Computed values

CdI2-type Se2Zr was studied in r2SCAN, where its conduction band edge slope dE_c/dT at 300 K with fixed lattice parameters equals -0.04 meV/K, its zero-point renormalization of the conduction band minimum at fixed lattice parameters equals -28 meV and its phonon-induced CBM shift at T = 300 K in a fixed cell equals -30 meV.
Within r2SCAN, VFeRhIr (I-4m2) is found to have a logarithmic volume derivative of the magnetic moment of 1.17 and a bulk modulus −V(∂P/∂V) of 240 GPa.
MgInMnCl6 (P312) was studied in MS-B86bl, where its net magnetization equals 0.5 Bohr magnetons per atom.
a RuSe2(100)/BaSnO3(100) stack was studied in r2SCAN+rVV10, where its work of separation equals 0.838 J m-2, its d_min (film–substrate) equals 2.73 Å and its interfacial dipole equals -0.743 eV.
Within r2SCAN, monoclinic Eu2O5U (C2/c) is found to have a first-neighbor distance r(U–O) of 2.05 Å and a first-neighbor distance r(Eu–O) of 2.33 Å.
monoclinic C14H12Br2O6Zn (C2/c) was studied in r2SCAN+rVV10, where its ΔEf equals -0.4 eV per atom.
Within r2SCAN and r2SCAN+rVV10, triclinic GaSe2 (P1) is found to have a max. EO coefficient rij of 18.4 pm/V, a max. electro-optic FOM (n³r) of 735 pm/V and a highest n³r normalized by the relative permittivity in the field direction of 43.3 pm/V.
Within r2SCAN, tetragonal CdCu2Gd2 (P4/mbm) (remark: metallic, and in good metals electrons carry most of the heat) is found to have a B/G of 2.62, a vl of 3.52 km s⁻¹, a transverse sound velocity of 1.77 km s⁻¹, an average elastic wave velocity vm of 1.99 km s⁻¹, a Debye temperature θD of 213 K and a theoretical minimum κL of 0.51 W/mK.